First-principles data

Q: What does DFT-r2SCAN give for BiNb<sub>6</sub>Sb [No. 200]?
A: The Nb-4d N(E<sub>F</sub>) per eV per Nb atom is 0.40, the Bi-6s N(E<sub>F</sub>) per eV per Bi atom is 0.005, the Bi-6p N(E<sub>F</sub>) per eV per Bi atom is 0.023, the Sb-5s N(E<sub>F</sub>) per eV per Sb atom is 0.004 and the Sb-5p N(E<sub>F</sub>) per eV per Sb atom is 0.031.

Task: estimate the DFT-r2SCAN result for the (110) face of AgCuInY [No. 216] (terminated by AgCuInY over AgCuInY).
Answer: surface formation energy 1.21 J/m2

Q: What does DFT-r2SCAN give for AgOSc<sub>2</sub>Zr [No. 123]?
A: The ρλ along the worst axis is 29.2 ×10⁻¹⁶ Ω m².

Q: What does DFT-r2SCAN give for Fe<sub>4</sub>Ir<sub>9</sub>Rh<sub>3</sub> [No. 111]?
A: The maximum local magnetic moment is 3.23 Bohr magnetons, the magnetic polarization J is 0.00 T, the absolute DOS spin polarization at E<sub>F</sub> is 0.00 % and the FM stabilisation energy against the most favourable competing order is -31 meV per magnetic atom.

Q: What does DFT-r2SCAN give for IrMgPt<sub>2</sub> [No. 65]?
A: The calculated E<sub>gap</sub> is 0.00 eV.

Task: estimate the r²SCAN+rVV10 result for a film of orthorhombic IrGe (101) on cubic NbC (100).
Answer: work of separation 2.50 J/m2, minimum interfacial distance 2.01 angstrom and contact potential difference 1.41 eV

Task: estimate the r²SCAN+rVV10 result for amorphous Hf66Al34 oxide (remark: a learned potential made the glass; this method failed its lab check; its conductivities tend to be low).
Answer: thermal conductivity (Allen-Feldman, 300 K) 0.851 W/m·K and thermal diffusivity coefficient at 300 K 0.336 mm²/s

Task: estimate the DD-r²SCANH result for K2CuIrH6 [P-3m1] (-0.5% biaxial strain in the (0001) plane).
Answer: calculated direct gap E<sub>g</sub>,dir 4.509 eV

Q: What does r²SCAN+rVV10 give for 1L-GeSe supported on Os (10-10) (remark: the sheet didn't stay whole)?
A: The work of adhesion W<sub>adh</sub> for rigid separation is 3.590 J/m2, the contact work function is 5.178 eV and the vacuum level shift on adding the 2D layer is -0.559 eV.

Q: What does DFT-HSE06 give for O<sub>4</sub>PtSn [No. 12]?
A: The calculated E<sub>gap</sub> is 3.80 eV.

Q: What does r²SCAN+U give for F<sub>8</sub>Na<sub>2</sub>Ni<sub>3</sub> [No. 12]?
A: The zz component of the Na electric-field-gradient tensor in its principal axis system is -0.49 ×10²¹ V/m², the sodium electric field gradient (EFG) asymmetry parameter is 0.05, the size of the Na NMR quadrupolar coupling C<sub>Q</sub> is 1.24 MHz and the highest ν<sub>NQR</sub>(Na) is 0.618 MHz.

Q: What does r²SCAN+rVV10 give for BiCl<sub>6</sub>Yb [No. 5]?
A: The average net Bader charge per Yb atom is 2.05 e, the average net Bader charge per Bi atom is 1.76 e and the average net Bader charge per Cl atom is -0.64 e.